Calculated properties

When Ni₂YLa₂ [No. 127] is calculated with DFT-r2SCAN, the unit cell volume is 239.9 Å³ and the number of atoms in the cell is 10. When C10H6Se2 [P-1] is calculated with rVV10, the unit cell volume (36 atoms) is 418.7 Å³. We ran PET-OMat-S (machine-learned potential) on Mg₃PCl₃ [No. 221] and found that its unit cell volume (Z = 1) is 143.9 Å³. When LaAuZnGa2 [I-4m2] is calculated with DFT-HSE06, the unit cell volume is 203.7 Å³, the number of formula units Z is 2 and the volume per atom is 20.37 Å³. When FeNiY₂O₆ [No. 14] is calculated with r2SCAN+U, the unit cell volume is 219.6 Å³ and the number of atoms in the cell is 20. We ran DFT-r2SCAN on Cu₂Mg₃Ca [No. 191] and found that its unit cell volume (Z = 3) is 371.0 Å³. When Ti₂ZrN₄ [No. 166] is calculated with DFT-r2SCAN, the unit cell volume (hexagonal axes) is 250.5 Å³ and the number of formula units Z is 3. When Ti₇ZrHg₈O₂₄ [No. 146] is calculated with r2SCANh, the unit cell volume (hexagonal axes) is 1402 Å³ and the number of formula units Z is 3. When BaAgO2 [P4/mmm] is calculated with PBEsol+D3(BJ), the unit cell volume is 63.01 Å³, the number of formula units Z is 1 and the volume per atom is 15.75 Å³. We ran DFT-r2SCAN on NiSb2O4 [P42/mbc] and found that its unit cell volume is 420.0 Å³ and its number of formula units Z is 4. When Al₅NbTi₆ [No. 10] is calculated with DFT-PBEsol, the unit cell volume (Z = 1) is 192.2 Å³. When Al₂PAs [No. 160] is calculated with GFN1-xTB (tight binding), the unit cell volume (hexagonal axes, 12 atoms) is 257.4 Å³. When Ag₃Pt [No. 221] is calculated with DFT-PBEsol, the unit cell volume (4 atoms) is 64.36 Å³ and the volume per atom is 16.09 Å³. When Pt₃Ta₄ [No. 191] is calculated with EAM (force field), the unit cell volume (7 atoms) is 121.9 Å³ and the volume per atom is 17.42 Å³. We ran DFT-HSE06 on MgCd3Te2Se2 [Cmm2] and found that its unit cell volume is 503.4 Å³ and its number of atoms in the cell is 16. When Sn₂Ag₂Sr [No. 59] is calculated with DFT-HSE06, the unit cell volume (Z = 2) is 257.7 Å³. We ran HSE06+D3 on P₂Se₃ [No. 14] and found that its unit cell volume is 459.4 Å³, its number of atoms in the cell is 20 and its volume per atom is 22.97 Å³. We ran rigid-ion Morse (force field) on GeSiO₄ [No. 113] and found that its unit cell volume is 106.6 Å³, its number of formula units Z is 2 and its volume per atom is 8.881 Å³. We ran MACE-MPA-0 (machine-learned potential) on Pb2HfTiO6 [P4mm] and found that its unit cell volume is 139.7 Å³ and its number of formula units Z is 1. When BPH₂ [No. 156] is calculated with r2SCAN+rVV10, the unit cell volume is 43.08 Å³, the number of formula units Z is 1 and the volume per atom is 10.77 Å³. When Mo₂Co₄NbTa [No. 115] is calculated with DFT-r2SCAN, the unit cell volume is 106.7 Å³, the number of atoms in the cell is 8 and the volume per atom is 13.34 Å³. We ran r2SCAN+D3(BJ) on Mo₂W₂Te₃SSe₄ [No. 6] and found that its unit cell volume is 264.3 Å³ and its number of atoms in the cell is 12. When TaLa₃O₇ [No. 20] is calculated with DFT-PBEsol, the unit cell volume (44 atoms) is 654.7 Å³. We ran DFT-r2SCAN on AuAgK₂F₈ [No. 69] and found that its unit cell volume (Z = 4) is 804.0 Å³. When Li3Pd2Sb [I41/amd] is calculated with DFT-r2SCAN, the unit cell volume (Z = 4) is 367.7 Å³. When YCuTe2 [P21/m] is calculated with r2SCAN+D4, the unit cell volume (Z = 2) is 220.8 Å³. We ran DFT-PBE on AuCoMn₂P₂ [No. 31] and found that its unit cell volume (12 atoms) is 165.6 Å³. We ran DFT-PBEsol on Al₂WTi [No. 47] and found that its unit cell volume (4 atoms) is 61.26 Å³. We ran r2SCAN+rVV10 on hexagonal W₂N₃ and found that its unit cell volume is 111.3 Å³, its number of atoms in the cell is 10 and its volume per atom is 11.13 Å³. We ran DFT-PBEsol on A15 Cr3Ga [Pm-3n] and found that its unit cell volume (8 atoms) is 93.28 Å³. We ran PET-OMat-S (machine-learned potential) on In2BiBr [Imm2] (remark: doubtful: it relaxed to a cell whose proportions differ from the given one's by over 8%) and found that its unit cell volume (Z = 2) is 259.4 Å³ and its volume per atom is 32.43 Å³. When ZnHg₂Cd₂Te₅ [No. 119] is calculated with AM05, the unit cell volume is 676.4 Å³ and the number of formula units Z is 2.